With r²SCAN, we obtain for orthorhombic ZnPt<sub>3</sub>La<sub>2</sub> [No. 69] a reflectance at 450 nm of 48 %, a reflectance at 550 nm of 46 %, a reflectance at 633 nm of 44 % and a reflectance at 650 nm of 44 %.
Calculations on NaBa8Ag7Te8F8 [I-4m2] with HSE06 yield a calculated E<sub>gap</sub> of 2.59 eV.
With PET-OMat-S (machine-learned potential), we obtain for tetragonal Pd<sub>2</sub>LaSbAs [No. 129] a ΔE<sub>f</sub> of -0.93 eV/atom.
Calculations on antifluorite K<sub>2</sub>S (+3% axial strain in the [111] direction) with GW (G0W0@LDA) yield a calculated minimum direct band gap of 4.235 eV.
Calculations on P6/mmm YSi2(10-11) on C2/m Zn2V2O7(110) with r2SCAN+rVV10 (remark: this method failed a lab check: work of separation) yield a work of separation W<sub>sep</sub> of 1.15 J/m².
Calculations on hexagonal Ta<sub>5</sub>BSn<sub>3</sub> [No. 193] with r²SCAN yield an average DOS within approximately ±0.4 eV of the Fermi level of 0.508 states/eV per atom.
Calculations on alpha-ThCl<sub>4</sub> (calculated at 600 K) with r2SCAN+rVV10 yield a cubic force at classical thermal amplitudes (% of harmonic) of 24, a four-phonon percentage of the total scattering rate of heat-carrying phonons of 13 and a coherences' conductivity κ<sub>C</sub> as a percentage of total lattice thermal conductivity of 18.
Calculations on trigonal Nb<sub>3</sub>TiLaBa<sub>4</sub>O<sub>15</sub> [No. 156] with r²SCAN yield a calculated smallest direct gap of 3.18 eV.
Calculations on monoclinic Al<sub>4</sub>Co<sub>6</sub>Rh<sub>3</sub>Ag<sub>3</sub> [No. 8] with MACE-MPA-0 (machine-learned potential) yield a ΔE<sub>f</sub> of -0.14 eV/atom.
Calculations on triclinic C<sub>28</sub>H<sub>32</sub>CdN<sub>2</sub>O<sub>4</sub>P<sub>2</sub>S<sub>4</sub> [No. 2] with r2SCAN+rVV10 yield a N 2p orbital occupancy per atom of 3.4, a VBM-referenced center of mass of the occupied N 2p partial DOS of -4.61 eV, a H 1s orbital occupancy per atom of 0.7, a VBM-referenced center of mass of the occupied H 1s partial DOS of -5.98 eV, a Cd 4d orbital occupancy per atom of 10 and a VBM-referenced center of mass of the occupied Cd 4d partial DOS of -7.19 eV.
Calculations on electrons in Cs3BAs2 [C2/c] with HSE06 + spin-orbit coupling yield a thermoelectric power at 900 K and a carrier density of 1e+18 cm⁻³ of -665 μV/K, a thermoelectric power at 900 K and a carrier density of 1e+19 cm⁻³ of -467 μV/K, a thermoelectric power at 900 K and a carrier density of 1e+20 cm⁻³ of -273 μV/K and a thermoelectric power at 900 K and a carrier density of 1e+21 cm⁻³ of -94 μV/K.
Calculations on Rh3Ir [Pm-3m] (-3% uniaxial strain along [001]) with LDA+SOC yield an average DOS within approximately ±0.2 eV of the Fermi level of 1.240 states/eV per atom and a mean magnitude of the group velocity on the Fermi surface of 4.855 10⁵ m/s.
With r2SCAN+U+rVV10, we obtain for monoclinic Mn(H<sub>2</sub>PO<sub>4</sub>)<sub>2</sub>·2H<sub>2</sub>O (100) [No. 14] (top layer a half layer of O, then H) an outward shift δz of outer O atoms with respect to mid-slab of 0.14 Å.
With r²SCAN, we obtain for hexagonal IrFrO<sub>3</sub> [No. 194] a shear modulus of 17.9 GPa, a Young's modulus of elasticity of 46.9 GPa, a Poisson coefficient of 0.31, a ρ of 8.12 g/cm3, a hydrostatic bulk modulus of 31.8 GPa and a universal anisotropy of 8.4.
Calculations on a native nitrogen interstitial in cubic antiperovskite BiSr<sub>3</sub>N (growth conditions giving the lowest defect formation energy) with r2SCAN+rVV10 with HSE06 band edges yield an E<sub>f</sub>(q = +1, E<sub>F</sub> = E<sub>VBM</sub>) of 1.08 eV, an E<sub>f</sub>(q = 0, E<sub>F</sub> = E<sub>VBM</sub>) of 1.59 eV, an E<sub>f</sub>(q = -1, E<sub>F</sub> = E<sub>VBM</sub>) of 2.29 eV and an E<sub>f</sub>(q = -2, E<sub>F</sub> = E<sub>VBM</sub>) of 4.17 eV.
Calculations on CdSnP14 [Pnma] with r²SCAN yield a second-order elastic constant C<sub>44</sub> of 19.4 GPa, a second-order elastic constant C<sub>55</sub> of 12.7 GPa and a second-order elastic constant C<sub>66</sub> of 6.8 GPa.
With r2SCAN+rVV10 with HSE06 band edges, we obtain for a vacant boron site in monoclinic C<sub>2</sub>H<sub>9</sub>BKN [No. 14] a (1+/0) charge transition level above the VBM of 2.87 eV, a (1+/0) charge transition level below the CBM of 2.15 eV, a (0/1−) charge transition level above the VBM of 3.84 eV and a (0/1−) charge transition level below the CBM of 1.18 eV.
Calculations on orthorhombic Al<sub>2</sub>SrSiO<sub>3</sub>N<sub>2</sub> [No. 19] with r²SCAN (remark: signs depend on the cell's orientation) yield a frequency-doubling coefficient d<sub>14</sub> of -0.77 pm/V.
Calculations on monoclinic Ca<sub>3</sub>SeO<sub>10</sub>Te<sub>2</sub> [No. 4] with r²SCAN yield a highest polar longitudinal optical phonon frequency of 903 cm⁻¹.
With r²SCAN, we obtain for K3PbCd2F9 [P-3m1] an energy spacing of the two uppermost valence bands of 1.54 eV.
With r²SCAN, we obtain for hexagonal Ga<sub>3</sub>AgTi<sub>5</sub> [No. 193] a density of electronic states at ε<sub>F</sub> of 0.64 per eV per atom.
With r2SCAN+U, we obtain for orthorhombic CrFeMgO<sub>4</sub> (103) [No. 74] (remark: may be polar) a surface energy of 1.74 J/m².
Calculations on monoclinic Ga<sub>2</sub>Zn<sub>4</sub>Mg<sub>3</sub> [No. 12] with r²SCAN (remark: metallic, and in good metals electrons carry most of the heat) yield a B/G of 2.39, a longitudinal sound velocity of 4.43 km s⁻¹, a transverse sound velocity of 2.30 km s⁻¹, a mean sound velocity v<sub>m</sub> of 2.57 km s⁻¹, a Debye characteristic temperature of 297 K and a minimum lattice thermal conductivity κ<sub>min</sub> of 0.76 W/(m K).
Calculations on a tetragonal CuAlSe<sub>2</sub>(110)/tetragonal ZnSiAs<sub>2</sub>(110) stack with r2SCAN+rVV10 with HSE06 band edges (remark: not checked against measurements) yield a VBM of CuAlSe<sub>2</sub> relative to ZnSiAs<sub>2</sub> of -0.64 eV and a CBM of CuAlSe<sub>2</sub> relative to ZnSiAs<sub>2</sub> of -0.02 eV.
Calculations on Al5P4As [Imm2] (at 2 GPa) with PBEsol+D3(BJ) yield a calculated E<sub>gap</sub> of 1.19 eV.
Calculations on cubic RbFr<sub>2</sub>AsF<sub>6</sub> [No. 225] with r²SCAN yield a conduction-band effective mass of 1.70 m_e.
With r2SCAN+rVV10, we obtain for trigonal ThAgTlBr<sub>6</sub> [No. 163] a ΔE<sub>hull</sub> of 52 meV atom⁻¹, a cohesive energy per atom of 3.67 eV/atom, a ρ of 5.27 g/cm3 and a formation energy per atom including spin-orbit coupling of -1.345 eV/atom.
With r2SCAN+rVV10 with HSE06 band edges, we obtain for a cubic AgCl(110)/hexagonal AlN(11-20) stack a VBM of AgCl relative to AlN of -0.0854 eV and a CBM of AgCl relative to AlN of -3.37 eV.
Calculations on monoclinic Ga<sub>4</sub>BaSe<sub>7</sub> [No. 7] with r2SCAN+rVV10 yield a ΔE<sub>hull</sub> of 2 meV atom⁻¹, a cohesive energy per atom of 3.80 eV/atom and a ρ of 5.12 g/cm3.
Calculations on hexagonal Ni<sub>5</sub>Fe [No. 189] with PET-OMat-S (machine-learned potential) yield a volume of 10.9 Å3/atom.
Calculations on HfZrMn4 [R3m] with r²SCAN yield a maximum magnetic moment on an individual atom of 3.07 μ_B, a saturation magnetic polarisation J<sub>s</sub> of 0.53 T and a magnitude of the spin polarization at the Fermi level of 23 %.
With LDA, we obtain for cubic Al<sub>2</sub>Hg [No. 225] an average DOS within approximately ±0.2 eV of the Fermi level of 0.262 states/eV per atom and a mean magnitude of the group velocity on the Fermi surface of 10.38 10⁵ m/s.